Computed values

Formula  Space group  Functional  Result
orthorhombic CsGdMnS3  Cmcm, #63  r2SCAN+rVV10  hole effective mass along a 3.4 m0; c-axis hole mass mh,c 5.5 m0; b-axis hole mass mh,b 5.9 m0
monoclinic C9H13NO6S  P21, #4  r2SCAN+rVV10  b-axis hole mass mh,b 9.6 m0; m* of holes at 3° from the a-axis 17 m0
dolomite-type barium titanium borate  -  DFT (r2SCAN)  effective mass of holes in the a–b plane 1.7 m0; c-axis hole mass mh,c 19 m0
Fe3Sb2O4Br4  Cmce  r2SCAN+U+rVV10  hole effective mass along a 24 m0
triclinic C13H15NO  P-1, #2  r2SCAN+rVV10  hole effective mass mh* at 18° to the [1−11] axis 4.1 m0; hole effective mass mh* at 8° to the [110] axis 14 m0; hole effective mass mh* at 15° to the [1−1−1] axis 35 m0
monoclinic diborane(6) (B2H6)  P21/c, #14  r2SCAN+rVV10  hole effective mass mh* at 17° to the [10−1] axis 3.3 m0; hole effective mass mh* at 5° to the [101] axis 5.6 m0; b-axis hole mass mh,b 5.7 m0
IrSi3P2  P1  DFT (r2SCAN)  valence-band hole effective mass at an angle of 25° to the reciprocal axis a* 0.44 m0; hole effective mass mh* at 8° to the [10−1] axis 0.65 m0; effective hole mass along a direction 2 degrees from the crystallographic b axis 0.78 m0
Li3Ag5F8  R-3m  DFT (r2SCAN)  effective mass of holes in the a–b plane 1.6 m0; c-axis hole mass mh,c 1.6 m0
monoclinic Na2PrSmSe4  P2/m, #10  r2SCAN+rVV10  mh* (⊥ ab plane) 0.74 m0; hole effective mass along a 1.5 m0; b-axis hole mass mh,b 1.5 m0
trigonal RbLiOsCl6  P312, #149  r2SCAN+rVV10  effective mass of holes in the a–b plane 8.3 m0; c-axis hole mass mh,c 5.1 m0
triclinic C19H16N2  P-1, #2  r2SCAN+rVV10  m* of holes at 2° from the a-axis 3.3 m0; hole mass 3° off the c-axis 37 m0
trigonal TaVBr6  P-31m, #162  r2SCAN+U+rVV10  effective mass of holes in the a–b plane 8.0 m0; c-axis hole mass mh,c 0.45 m0
trigonal NaRhTe2  P-3m1, #164  r2SCAN+rVV10  effective mass of holes in the a–b plane 0.69 m0; c-axis hole mass mh,c 0.58 m0
BiHgInS4  Imma  r2SCAN+rVV10  hole effective mass along a 1.3 m0; c-axis hole mass mh,c 1.6 m0; b-axis hole mass mh,b 1.8 m0
orthorhombic K2BeSe2  Ibam, #72  r2SCAN+rVV10  c-axis hole mass mh,c 0.86 m0; b-axis hole mass mh,b 2.9 m0; hole effective mass along a 12 m0
orthorhombic SmSBr  Pmmn, #59  r2SCAN+rVV10  b-axis hole mass mh,b 0.21 m0; hole effective mass along a 1.1 m0
tetragonal Ba3InSe4Cl  I4/mcm, #140  r2SCAN+rVV10  effective mass of holes in the a–b plane 2.1 m0; c-axis hole mass mh,c 0.73 m0
triclinic C20H24CdCl2N4O10  P-1, #2  r2SCAN+rVV10  m* of holes at 7° from the a-axis 1.4 m0; hole effective mass mh* at 15° to the [01−1] axis 9.8 m0; hole effective mass mh* at 15° to the [1−1−1] axis 20 m0
monoclinic barium tellurite (BaTeO3)  P21/c, #14  DFT (r2SCAN)  m* of holes at 4° from the a-axis 3.1 m0; b-axis hole mass mh,b 21 m0; mh* (4° from c*) 24 m0
monoclinic ordered K1.5Na0.5HfSe3  C2/m, #12  r2SCAN+rVV10  hole effective mass along a 0.49 m0; b-axis hole mass mh,b 0.69 m0; mh* (⊥ ab plane) 4.5 m0
RbZnCl3  Cmc21  r2SCAN+rVV10  hole effective mass along a 0.84 m0; c-axis hole mass mh,c 9.4 m0; b-axis hole mass mh,b 20 m0
CsKCrO4  P21/m  DFT (r2SCAN)  b-axis hole mass mh,b 4.6 m0; hole effective mass along a 5.1 m0
triclinic C2H10K4N2OPbSe4  P-1, #2  r2SCAN+rVV10  hole effective mass mh* at 6° to the [1−1−1] axis 2.2 m0; hole effective mass mh* at 5° to the [1−11] axis 7.2 m0; hole effective mass mh* at 13° to the [110] axis 21 m0
monoclinic Pd2As2O7  C2/c, #15  DFT (r2SCAN)  b-axis hole mass mh,b 9.2 m0; hole effective mass mh* at 13° to the [10−1] axis 14 m0; hole effective mass mh* at 14° to the [101] axis 15 m0